Simulation summary

## AlIr2TiLa (#119)
r2SCAN meta-GGA results
ε″ (interband, 3 eV): 18
ε″ (interband, 5 eV): 9.1